First-principles data

Q: What does r²SCAN give for Li8 N1 Na1 Se3 [Pm-3m, cubic]?
A: The bulk modulus is 43 GPa.

Task: estimate the r²SCAN result for rubidium tetraperoxoniobate [I-42m, tetragonal].
Answer: bulk modulus 34 GPa

Q: What does r2SCAN+rVV10 give for the Se (10-10)/CuGaSe2 (110) interface?
A: The work of separation is 0.294 J/m², the shortest distance across is 2.36 Å and the interface dipole is -0.0451 eV.

Q: What does r²SCAN give for a (221) slab of Co3 Pt5 [Cmmm, orthorhombic] (outermost layer Co3 Pt5, subsurface Co3 Pt5)?
A: The outer atoms move out from slab middle (Pt) is -0.01 Å and the outer atoms move out from slab middle (Co) is -0.08 Å.

Task: estimate the HSE06 result for C1 Sn1 V2 [R-3m, rhombohedral].
Answer: lowest optical phonon at the zone centre (negative if imaginary) 95.28 cm⁻¹

Task: estimate the r2SCAN+U result for α′-NaV2O5.
Answer: energy above hull 0.0 meV/atom and density 3.49 g/cm³
In experiments on NaV2O5 (α', Pmn21), the density is 3.47 g/cm³ (X-ray density from lattice constants).

Q: What does r²SCAN give for L-LiTa3O8 (evaluated at temperature T = 600 K)?
A: The lattice thermal conductivity is 2.0 W/(m K), the isotopically pure lattice thermal conductivity is 2.0 W/(m K), the lattice thermal conductivity in 100 nm grains is 1.7 W/(m K), the lattice thermal diffusivity is 0.60 mm²/s, the isochoric heat capacity is 3.32 MJ/(m³ K) and the heat capacity weighted anharmonic linewidth percent of frequency is 7.0.

Q: What does HSE06 give for NiOs2O6 [P42/mnm]?
A: The mean altermagnetic splitting in HSE06 is 0.056 eV.